Compound; Space group; Functional; Remark; Volume of the unit cell (8 atoms) [Å³]
Co1 Mn2 Ni1; I4̄m2; PBEsol; doubtful; 85.69